Compound  Symmetry  Method  Calculated VBM–CBM gap [eV]
ordered HfPtS1.5Se2.5  Pm  HSE06  0.88